compound; space group; theory; cell volume (hexagonal axes, 9 atoms) [Å³]; volume per atom [Å³]
Mo2C; R-3m; r2SCAN+rVV10; 111.0; 12.33